Computed values

According to GGA-PBEsol, FeCo5 (P-62m, no. 189) has a conventional cell volume (6 atoms) of 63.03 Å³ and a volume per atom of 10.50 Å³.

According to GGA-PBEsol, NaLiTe2 (P63/mmc, no. 194) has a conventional cell volume of 227.2 Å³, a number of formula units Z of 2 and a volume per atom of 28.40 Å³.

According to r2SCAN+rVV10, Y2Ga2I5Cl3 (P1) has a conventional cell volume of 441.4 Å³ and a number of atoms in the cell of 12.

According to r2SCAN meta-GGA, LiTaMo3S8 (P63/mmc, no. 194) has a conventional cell volume of 479.2 Å³, a number of atoms in the cell of 26 and a volume per atom of 18.43 Å³.

According to r2SCAN meta-GGA, RbNdCr2O8 (P-3m1, no. 164) has a conventional cell volume (12 atoms) of 232.7 Å³ and a volume per atom of 19.39 Å³.

At the PET-OMat-S (machine-learned potential) level, TaAu2 (Cmmm) shows a conventional cell volume (Z = 2) of 104.6 Å³ and a volume per atom of 17.44 Å³.

According to GGA-PBEsol, SiP (I4mm) has a conventional cell volume (4 atoms) of 62.63 Å³ and a volume per atom of 15.66 Å³.

At the r2SCAN meta-GGA level, GaAl4As4Bi (I-4m2, no. 119) shows a conventional cell volume of 489.6 Å³ and a number of atoms in the cell of 20.

At the r2SCAN meta-GGA level, Y16Si11Te (P-4, no. 81) shows a conventional cell volume (28 atoms) of 687.1 Å³ and a volume per atom of 24.54 Å³.

According to SevenNet-l3i5 (machine-learned potential), TaGe (F-43m, no. 216) has a conventional cell volume (Z = 4) of 199.0 Å³ and a volume per atom of 24.87 Å³.

At the PET-MAD-S 1.6 (machine-learned potential) level, Na2ThSnS4 (P2/m, no. 10) shows a conventional cell volume (8 atoms) of 195.6 Å³ and a volume per atom of 24.44 Å³.

According to HSE06+D3, orthorhombic BiTaO4 has a conventional cell volume of 322.8 Å³, a number of atoms in the cell of 24 and a volume per atom of 13.45 Å³.